Computed values

PBEsol+DMFT predicts that the (100) surface of YNiZnSi<sub>2</sub> (space group I-4m2, #119) (3.9 Å film) has a Sommerfeld constant of 3.310 mJ/(mol K²).
r2SCAN+rVV10 gives K<sub>3</sub>CuS<sub>2</sub> (space group R-3c, #167) an isochoric molar heat capacity at 50 K of 60.0 J/(mol K), an isochoric molar heat capacity at 100 K of 106.2 J/(mol K), an isochoric molar heat capacity at 200 K of 133.8 J/(mol K), an isochoric molar heat capacity at 298 K of 141.6 J/(mol K), an isochoric molar heat capacity at 600 K of 147.6 J/(mol K) and an isochoric molar heat capacity at 1000 K of 148.8 J/(mol K).